Computed values

Crystal, Symmetry, Theory, Remark, Total spin moment per formula unit [μB]
KAlSiS4, "P422, No. 89", r2SCAN meta-GGA, -, 0.00
MoTeI, "F-43m, No. 216", rev-vdW-DF2, -, 0.00
SrNiIn4, "Pmma, No. 51", r2SCAN meta-GGA, -, 0.00
Tl2SnAs2S6, "P-3, No. 147", r2SCAN+rVV10, -, 0.00
TiTaCAs, P-3m1, r2SCAN meta-GGA, -, 0.00
CsPbLuF6, "C2/m, No. 12", DFT (PBE), -, 0.00
V8FeCoZn2, I4/mmm, r2SCAN meta-GGA, doubtful; another spin order may be lower, 2.09
RhPt4, "R-3m, No. 166", r2SCAN meta-GGA, -, 0.00
Li5Mn7Ge4, P-43m, DFT (PBE), -, 2.00
GaSiCN, "P3m1, No. 156", r2SCAN meta-GGA, -, 0.00
1T-VSe2, "P-3m1, No. 164", r2SCAN+rVV10, -, 1.06
SrGa2O4, "P2_1, No. 4", r2SCAN meta-GGA, -, 0.00
VPtSi, "F-43m, No. 216", DFT (PBE), another spin order may be lower, 1.00
MoMn, "Pm-3m, No. 221", r2SCAN meta-GGA, -, 1.4
VFeCoRh, "Pmmm, No. 47", WC, another spin order may be lower, 1.19
NiMn2Se4, "C2/m, No. 12", r2SCAN meta-GGA, -, 6.01
pyrochlore Yb2Ti2O7, -, rVV10, -, 2.00
Fe5Co2P, "I4/mmm, No. 139", r2SCAN meta-GGA, -, 17.35
AlCr2S4, "Fd-3m, No. 227", r2SCAN meta-GGA, -, 6.82
CaSc6Bi3, P4mm, r2SCAN meta-GGA, -, 2.13
Li4Ag2Te3, P-3m1, r2SCAN+D4, -, 0.00
Ag5CoSn2, "R3m, No. 160", AM05, another spin order may be lower, 0.93
Fe2CoNi, "P4/mmm, No. 123", DFT (PBE), -, 7.3
ZrCuGe, Pnma, r2SCAN meta-GGA, -, 0.00
Ag8Ga7BTe8S8, "P1, No. 1", HSEsol, -, 0.00
WV2IrO8, "Imm2, No. 44", HSE06 hybrid DFT, another spin order may be lower, 3.0
ilmenite-type NaNbO3, R-3, r2SCAN+rVV10, -, 0.00
Ba3SrFe2O9, "P-3m1, No. 164", r2SCAN+SOC, -, 0.00
Pd3CoPtNi5, "Pm, No. 6", r2SCAN meta-GGA, another spin order may be lower, 7.47
Co2FeSi, "Fm-3m, No. 225", DFT-LDA, -, 5.04
VZn2Ge, "P4/mmm, No. 123", DFT (PBE), another spin order may be lower, 0.92
VSn2S2Te2Se2, C2/m, HSE06+D3(BJ), another spin order may be lower, 1.79